Crystal & Space group & Method & N(E$_F$) [per eV per atom] \\
\hline
La$_6$Sb$_2$As$_3$Te & C2/m, No. 12 & r2SCAN+rVV10 & 0.22 \\
PtBiTeO$_6$ & P$\bar{3}$1c, No. 163 & r²SCAN & 0.20 \\
GaHf$_4$C$_2$Se & P$\bar{6}$m2, No. 187 & r²SCAN & 0.18 \\
Bi$_2$Pt$_2$ZrMg & I$\bar{4}$2d, No. 122 & r²SCAN & 0.027 \\
Zn$_2$AuMg$_8$ & Immm, No. 71 & r²SCAN & 0.27 \\
PtIrSi$_2$ & Pmc2$_1$, No. 26 & r²SCAN & 0.13 \\
Nb$_2$O$_3$F$_3$ & R$\bar{3}$m, No. 166 & r²SCAN & 0.31 \\
Al$_3$NiTi$_2$ & P6$_3$/mmc, No. 194 & r²SCAN & 0.55 \\
MgRhAl11 & C2/m & r²SCAN & 0.38 \\
VSc$_2$Tl$_3$Se$_6$ & C2/m, No. 12 & r2SCAN+rVV10 & 0.10 \\
Ti4SbAsN2 & P-6m2 & r²SCAN & 0.51 \\
ZnPtNiHf & I$\bar{4}$m2, No. 119 & r²SCAN & 0.31 \\